{"formula": "tetragonal GaIrMnV", "sg": "No. 119", "xc": "r2SCAN", "interband ε2 at 0.5 eV": 48, "interband ε2 at 0.75 eV": 51, "interband ε2 at 1 eV": 38, "interband ε2 at 1.25 eV": 34, "interband ε2 at 1.5 eV": 28, "interband ε2 at 2 eV": 22}
{"formula": "tetragonal ZnBaGeSi2", "sg": "No. 119", "xc": "r²SCAN+SOC", "ΔHf [eV per atom]": -0.22}
{"formula": "SrIrGe", "sg": "P213", "xc": "r2SCAN", "magnitude of CQ(Ge) [MHz]": 65.3, "frequency of the uppermost Ge NQR line [MHz]": 10.9}
{"formula": "CoPt(100) (P4/mmm) grown on LaAlO3(110) (Pm-3m)", "xc": "r²SCAN+rVV10", "minimum atom–atom distance between film and substrate [angstrom]": 2.01, "interface dipole potential step ΔV [eV]": 0.536}
{"formula": "PbCdF4", "sg": "C2/m", "case": "on the lattice of PbCuF4", "xc": "DD-r²SCANH", "calculated electronic band gap [eV]": 5.68}
{"formula": "cubic ZnNaCs2F6", "sg": "No. 225", "case": "pressurized to 16 GPa", "xc": "HSEsol", "cell volume per atom [Å^3/atom]": 13.0}
{"formula": "monoclinic VO2", "sg": "No. 9", "xc": "r²SCAN+U", "volume magnetization μ0M [T]": 0.34}
{"formula": "trigonal ordered Cd0.25Zn0.75Se0.5Te0.5", "sg": "No. 156", "case": "(11-20) face, slab thickness = 8.4 Å", "xc": "HSE06", "calculated electronic band gap [eV]": 2.54}
{"formula": "P6/mmm YCu5(0001) on P63/mmc Nb2GaC(0001)", "xc": "r²SCAN+rVV10", "work of separation per unit area [J m⁻²]": 4.08, "minimum atom–atom distance between film and substrate [angstrom]": 2.52, "contact potential difference (CPD) [eV]": -0.0436}
{"formula": "cubic CaF2", "sg": "No. 225", "case": "Ca vacancy adjacent to a F self-interstitial", "xc": "r2SCAN", "acceptor ionization energy (0/-1) [eV]": 0.52, "E(-1/-2) - E_VBM [eV]": 1.42}
{"formula": "tetragonal GaCu2AgO4", "sg": "No. 121", "xc": "PBEsol", "ΔHf [eV per atom]": -0.77}
{"formula": "rhombohedral ScCd2SbO6", "sg": "No. 146", "xc": "r2SCAN", "magnitude of CQ(Sb) [MHz]": 5.03, "frequency of the uppermost Sb NQR line [MHz]": 1.51}